Computed values

DFT (r2SCAN) run on Zn2TiMoN4 (zinc titanium molybdenum nitride) (space group P6_3/mmc, no. 194) finished: unit cell volume = 185.4 Å³, number of formula units Z = 2
DFT (PBEsol) run on Na4ZnP2 (sodium zinc phosphide) (space group R-3m, no. 166) finished: volume of the unit cell (hexagonal axes, Z = 3) = 517.9 Å³, volume per atom = 24.66 Å³
vdW-DF3-opt2 run on YPdP (yttrium palladium phosphide) (space group P6_3/mmc, no. 194) finished: unit cell volume = 111.6 Å³, number of formula units Z = 2
DFT (r2SCAN) run on huntite-type PrGa3(BO3)4 finished: conventional cell volume (hexagonal axes, Z = 3) = 591.0 Å³, volume per atom = 9.850 Å³
DFT (PBEsol) run on MgLa6Ga intermetallic (space group P4/mmm, no. 123) finished: cell volume V (Z = 1) = 239.3 Å³
r2SCAN+rVV10 run on NH4Na2I3 (space group I-42m, no. 121) finished: conventional cell volume (Z = 2) = 457.0 Å³, volume per atom = 22.85 Å³
r2SCAN+rVV10 run on Rb6H5I (space group C2/m) finished: unit-cell volume = 740.6 Å³, number of atoms in the cell = 24, volume per atom = 30.86 Å³
MACE-MPA-0 (machine-learned potential) run on antifluorite Na2Te finished: volume of the unit cell = 389.1 Å³, number of formula units Z = 4
DFT (r2SCAN) run on Y4IrAu3 intermetallic (space group P4/mmm, no. 123) finished: volume of the conventional unit cell = 178.0 Å³, number of atoms in the cell = 8
CHGNet 0.3.0 (machine-learned potential) run on Ca3V2O7 (calcium vanadium oxide) (space group I4/mmm, no. 139) finished: unit cell volume (24 atoms) = 288.8 Å³
WC run on Cs2AgYCl6 (space group Fm-3m) finished: cell volume = 1159 Å³, number of formula units Z = 4
DFT (r2SCAN) run on UCuPO (space group P4/nmm) finished: cell volume (Z = 2) = 118.7 Å³, volume per atom = 14.84 Å³
MACE-MPA-0 (machine-learned potential) run on RhSb (rhodium antimonide) (space group P6_3/mmc, no. 194) finished: volume of the conventional unit cell (Z = 2) = 78.02 Å³
DFT (r2SCAN) run on Ti2FeRu4RhB2 (space group P4/mbm, no. 127) finished: cell volume V = 247.6 Å³, number of formula units Z = 2
r2SCAN+U run on Rb3CoF6 (rubidium cobalt fluoride) (space group P2_1/c, no. 14) finished: unit-cell volume (Z = 2) = 365.6 Å³
DFT (r2SCAN) run on Co3In2B2 (space group Cmmm) (remark: doubtful) finished: cell volume (14 atoms) = 166.4 Å³
MACE-MPA-0 (machine-learned potential) run on SnWO5 (tin tungsten oxide) (space group Amm2, no. 38) finished: unit cell volume = 202.9 Å³, number of formula units Z = 2, volume per atom = 14.49 Å³
PET-OMAD-S+D3(BJ) (machine-learned potential) run on CsRbIn2I6 (cesium rubidium indium iodide) (space group Cm, no. 8) finished: cell volume = 876.6 Å³, number of formula units Z = 2, volume per atom = 43.83 Å³
MACE-MPA-0 (machine-learned potential) run on PbCaFeBiO6 (space group F-43m, no. 216) finished: conventional cell volume = 551.0 Å³, number of atoms in the cell = 40
PET-OMat-S (machine-learned potential) run on Ca3Cu7MgZn intermetallic (space group R3m, no. 160) finished: unit cell volume (hexagonal axes, 36 atoms) = 623.3 Å³, volume per atom = 17.31 Å³
DFT (PBE) run on MgOH3F3 (space group R3c) finished: volume of the unit cell (hexagonal axes) = 400.8 Å³, number of atoms in the cell = 48
TPSS run on TiWCo6 intermetallic (space group Fm-3m, no. 225) finished: cell volume V (32 atoms) = 357.2 Å³
DFT (r2SCAN) run on MgNiGe3O8 (space group R-3m, no. 166) finished: cell volume V (hexagonal axes, Z = 3) = 420.8 Å³, volume per atom = 10.79 Å³
DFT (r2SCAN) run on LiHS (space group Ama2, no. 40) finished: volume of the unit cell (Z = 4) = 188.6 Å³
HISS run on In4PAs2Sb (space group P-4m2) finished: unit cell volume = 229.5 Å³, number of atoms in the cell = 8
DFT (r2SCAN) run on HfTi2Ge (space group Cmcm) finished: conventional cell volume (16 atoms) = 285.3 Å³
DFT (PBEsol) run on InBiS2 (indium bismuth sulfide) (space group R-3m, no. 166) finished: volume of the conventional unit cell (hexagonal axes) = 301.1 Å³, number of atoms in the cell = 12, volume per atom = 25.09 Å³
DFT (r2SCAN) run on CsVO3 (cesium vanadium oxide) (space group Pbcm, no. 57) finished: unit cell volume (20 atoms) = 388.0 Å³, volume per atom = 19.40 Å³
DFT (LDA) run on pyrochlore Sn2Ta2O7 finished: unit cell volume = 1162 Å³, number of atoms in the cell = 88
r2SCAN+U run on CrVO5 (chromium vanadium oxide) (space group P4/n, no. 85) finished: volume of the unit cell (Z = 2) = 176.1 Å³
hybrid DFT (HSE06) run on BaPt2Al2 intermetallic (space group I4/mmm, no. 139) finished: unit cell volume (10 atoms) = 218.2 Å³
DFT (r2SCAN) run on PdAsSe (space group P2_13, no. 198) finished: cell volume (Z = 4) = 231.7 Å³